DFT results

Task: estimate the PET-MAD-S 1.6 (machine-learned potential) result for N2H8AtCl [F-43m].
Answer: volume of the unit cell (48 atoms) 587.8 Å³